Sr₅(PO₄)₃(OH) [No. 173] by DFT (r2SCAN) => volume of the unit cell 603.7 Å³, number of formula units Z 2
Sc₂Mn₃RuSi₄ [No. 21] by MACE-MPA-0 (machine-learned potential) => volume of the unit cell (20 atoms) 301.5 Å³, volume per atom 15.07 Å³
RbLiTa₂O₆ [No. 123] by DFT (r2SCAN) => volume of the unit cell (10 atoms) 126.8 Å³
Hf₆CoS₂ [No. 189] by OFR2 => volume of the unit cell (Z = 1) 155.2 Å³, volume per atom 17.24 Å³
K₂NiSb₂ [No. 63] by DFT (r2SCAN) => volume of the unit cell (20 atoms) 625.2 Å³
Fe3B2 [P4/mbm] by DFT (r2SCAN) => volume of the unit cell 88.20 Å³, number of formula units Z 2
Pd₃Al [No. 140] by EAM (force field) (remark: doubtful) => volume of the unit cell (Z = 4) 242.5 Å³
B8 AlAs by OFR2 => volume of the unit cell (Z = 2) 72.06 Å³
Cs₂LiMnO₄ [No. 31] by r2SCAN+U => volume of the unit cell (Z = 2) 289.0 Å³
Cu₃Zn₃In [No. 11] by DFT (r2SCAN) => volume of the unit cell 202.9 Å³, number of formula units Z 2, volume per atom 14.49 Å³
Na₂NbSi₄O₁₁ [No. 87] by DFT (r2SCAN) => volume of the unit cell 942.5 Å³, number of formula units Z 4
rock-salt CaSe [No. 225] by PET-OMat-S (machine-learned potential) => volume of the unit cell (Z = 4) 212.6 Å³
ordered Ge₁.₅Si₁.₅N₄ [No. 6] by DFT-PBE => volume of the unit cell 163.7 Å³, number of atoms in the cell 14
CaCoP₂O₇ [No. 14] by r2SCAN+U => volume of the unit cell (Z = 4) 528.9 Å³, volume per atom 12.02 Å³
SeF [No. 1] by r2SCAN+rVV10 => volume of the unit cell (8 atoms) 148.4 Å³, volume per atom 18.55 Å³
Sb [No. 141] by PET-OMAD-S (machine-learned potential) => volume of the unit cell (4 atoms) 112.8 Å³
CaYTeSe [No. 160] by PET-OMAD-S (machine-learned potential) => volume of the unit cell (hexagonal axes, 12 atoms) 316.5 Å³
MgCdZn₂O₄ [No. 6] by DFT-PBE => volume of the unit cell (8 atoms) 107.3 Å³
KFe₁₂Sb₆ [No. 162] by DFT (r2SCAN) => volume of the unit cell (Z = 1) 339.2 Å³
RbAgCuBr₄ [No. 131] by DFT-PBEsol => volume of the unit cell 474.7 Å³, number of atoms in the cell 14
HoNi₂Ge₂ [No. 139] by DFT (r2SCAN) => volume of the unit cell 157.1 Å³, number of atoms in the cell 10
Rh3Co4 [Imm2] by DFT-PBEsol => volume of the unit cell 166.5 Å³, number of atoms in the cell 14, volume per atom 11.89 Å³
ScGe2SbTe5 [P3m1] by rev-vdW-DF2 => volume of the unit cell (Z = 1) 262.4 Å³
Al₂(CN₂)₃ [No. 12] by DFT-PBE => volume of the unit cell (22 atoms) 241.1 Å³, volume per atom 10.96 Å³